LaPdAu3 (P21/m) was studied in r2SCAN, where its ε1 at 633 nm equals 0.53 and its imaginary part of the dielectric function at 633 nm equals 14.
Within HSE06, a complex of a C self-interstitial and Mg at a substitutional site (C_i–Mg_C) in C (Fd-3m) (remark: Mg_C–C_i(+2) has rearranged away from the named sites; Mg_C–C_i(+1) has rearranged away from the named sites) is found to have a (2+/+) CTL above the VBM of 2.31 eV and a (2+/+) CTL below the CBM of 3.00 eV.
Within r2SCAN, trirutile-type Li2GeF6 is found to have an rms displacement of Li along c at 298 K of 0.110 Å, a root mean square atomic displacement (Li, ⊥ c, 298 K) of 0.129 Å, an rms displacement of Ge along c at 298 K of 0.073 Å, a root mean square atomic displacement (Ge, ⊥ c, 298 K) of 0.077 Å, an rms displacement of F along c at 298 K of 0.098 Å and a root mean square atomic displacement (F, ⊥ c, 298 K) of 0.106 Å.
Within BEEF-vdW, A-type Y2O3 (P-3m1) (+1.5% uniaxial strain along [1-100]) is found to have a calculated minimum direct band gap of 4.526 eV. When unstrained Y2O3 (cubic, Ia-3) is measured, the band gap is 5.6 eV.
A Nd substitutional on La (Nd_La) in La3CuGeS7 (P63) (Δμ at the growth limit of lowest defect ΔHf) was studied in r2SCAN with HSE06 band edges (remark: further charges may be stable), where its E_f(q = +1, EF = E_VBM) equals -0.15 eV and its E_f(q = 0, EF = E_VBM) equals 0.02 eV.
Within HSE06, Si5Ge (P3m1) is found to have a calculated VBM–CBM gap of 1.07 eV.
CeAu2Cd (Fm-3m) was studied in r2SCAN (remark: doubtful), where its formation energy equals -0.66 eV atom⁻¹.
TlPdF6 (P-1) was studied in HSE06, where its largest unsigned sphere-projected magnetic moment among palladium sites equals 0.63 μB.
Li3Au5 (Cmmm) was studied in r2SCAN, where its formation energy equals -0.46 eV atom⁻¹.
Sc5Se7(001) (C2/m) (top layer Se, then Sc) was studied in r2SCAN, where its averaged surface energy E_surf equals 0.40 J m⁻² and its mean direction-averaged surface stress (tensile positive) equals -0.6 N/m.
Within r2SCAN, K6(SeO5)(SeO4) (P41212) is found to have an E_hull of 0.0 meV per atom, a cohesive energy (E_coh) of 3.61 eV atom⁻¹ and a ρ of 3.11 g/cm^3.
C4H3AgN2O (P21/c) was studied in r2SCAN+rVV10 shifted to the HSE06 gap, where its long-wavelength limit of the optical refractive index n∞ equals 1.95, its ion-clamped dielectric constant equals 3.79, its 589 nm refractive index equals 2.01, its birefringence Δn at long wavelengths equals 0.392, its Δn(589 nm) equals 0.437 and its constringence equals 21.